Calculated properties

Formula & Symmetry & Functional & Remark & Result \\
\hline
Al3 As3 Ga1 N1 & R3m & r2SCAN meta-GGA & - & unit cell volume (hexagonal axes) 476.1 Å³; number of atoms in the cell 24 \\
MnCr₂WO₈ (manganese chromium tungsten oxide) & Cmmm & SevenNet-l3i5 (machine-learned potential) & - & volume of the unit cell (Z = 2) 257.2 Å³; volume per atom 10.72 Å³ \\
Zn-Co-Al compound ZnCo₃Al₂ & P4/mmm & r2SCAN meta-GGA & - & volume of the conventional unit cell 67.71 Å³; number of formula units Z 1 \\
SnOsS (tin osmium sulfide) & P2₁/c & r²SCAN+rVV10 & - & unit cell volume (12 atoms) 218.6 Å³ \\
Cu2 Ge1 Se2 Te2 Zn1 & P1 & r2SCAN meta-GGA & - & conventional cell volume 195.0 Å³; number of formula units Z 1 \\
Br5 I1 Li2 Te1 & Cm & r²SCAN+D3(BJ) & - & unit cell volume (Z = 2) 521.8 Å³; volume per atom 28.99 Å³ \\
LaPt₃Ge (lanthanum platinum germanide) & P4mm & HSE06 hybrid DFT & - & cell volume V 96.27 Å³; number of formula units Z 1 \\
Cs₂K₅Mo₃O₁₃ (cesium potassium molybdenum oxide) & P2/c & r²SCAN+U & - & unit cell volume (46 atoms) 957.7 Å³ \\
WO₃ (tungsten oxide) & P-42₁m & DFT (PBE) & - & volume of the unit cell 229.6 Å³; number of atoms in the cell 16; volume per atom 14.35 Å³ \\
Tl6SeI4 & P4/mnc & BLYP & it relaxed far from the starting structure & unit-cell volume (22 atoms) 1116 Å³ \\
BaZn₂Si (barium zinc silicide) & R-3m & DFT (PBEsol) & - & unit-cell volume (hexagonal axes, Z = 3) 271.8 Å³; volume per atom 22.65 Å³ \\
PbMg₃Mo₆O₁₆ (lead magnesium molybdenum oxide) & R-3m & r2SCAN meta-GGA & - & volume of the unit cell (hexagonal axes, Z = 3) 978.1 Å³; volume per atom 12.54 Å³ \\
FeThO3 & Pnma & r²SCAN+U & - & volume of the conventional unit cell 253.0 Å³; number of atoms in the cell 20; volume per atom 12.65 Å³ \\
rhombohedral PbZrO₃ & R3m & r²SCAN+rVV10 & - & unit cell volume (hexagonal axes) 218.7 Å³; number of atoms in the cell 15 \\
P1 Sb1 Te3 & C2/m & rev-vdW-DF2 & - & conventional cell volume 599.5 Å³; number of formula units Z 4 \\
BaZnCl₄ (barium zinc chloride) & Pnna & HSE06 hybrid DFT & - & volume of the unit cell 707.3 Å³; number of formula units Z 4 \\
Mg-Zr-Pt compound Mg₂Zr₆Pt & I4/mmm & DFT (PBE) & - & unit cell volume (18 atoms) 398.5 Å³; volume per atom 22.14 Å³ \\
Ge6 S2 Se1 Te3 & C2/m & PET-MAD-S 1.6 (machine-learned potential) & - & cell volume V (Z = 2) 568.4 Å³ \\
Ag2 Ca1 S4 Si1 & I222 & DFT (PBEsol) & - & volume of the conventional unit cell 326.0 Å³; number of formula units Z 2 \\
Ru₃IrO₈ (ruthenium iridium oxide) & P2/m & r2SCAN meta-GGA & - & unit-cell volume (Z = 1) 126.1 Å³; volume per atom 10.51 Å³ \\
TaCr₃Al₂C₂ (tantalum chromium aluminum carbide) & P3m1 & r²SCAN+rVV10 & - & unit cell volume (8 atoms) 93.95 Å³ \\
B4 N3 P1 & Imm2 & GFN1-xTB (tight binding) & - & unit cell volume 169.2 Å³; number of atoms in the cell 16 \\
TaNbMoC₂ (tantalum niobium molybdenum carbide) & R3m & DFT (PBEsol) & - & unit cell volume (hexagonal axes, 15 atoms) 182.4 Å³ \\
Cd₂Bi₂Te₅ (cadmium bismuth telluride) & P-3m1 & DFT-LDA & - & conventional cell volume 277.9 Å³; number of formula units Z 1 \\
CaSn₂CdO₄ (calcium tin cadmium oxide) & Pm & DFT (PBE) & - & unit cell volume 157.4 Å³; number of formula units Z 1 \\
Cd8S5Se3 & P3m1 & Stillinger-Weber (force field) & - & volume of the unit cell 414.0 Å³; number of atoms in the cell 16 \\
ZrHfO4 & Pmmn & r2SCAN meta-GGA & - & unit cell volume (12 atoms) 133.4 Å³ \\
SrAlGaSe₄ (strontium aluminum gallium selenide) & Ama2 & SOGGA11 & - & unit cell volume (Z = 4) 861.9 Å³; volume per atom 30.78 Å³ \\
HfPd & Pm-3m & r2SCAN meta-GGA & - & unit cell volume (Z = 1) 36.10 Å³ \\
BaBi₂ZrO₆ (barium bismuth zirconium oxide) & R-3 & MACE-MPA-0 (machine-learned potential) & - & conventional cell volume (hexagonal axes, 30 atoms) 544.0 Å³ \\
Sr₄P₃ (strontium phosphide) & I-43d & DFT (PBE) & - & volume of the unit cell (Z = 4) 802.4 Å³; volume per atom 28.66 Å³ \\
Cr-Ni-Ir compound CrNi₂Ir & Pmm2 & r2SCAN meta-GGA & - & volume of the conventional unit cell (4 atoms) 48.00 Å³ \\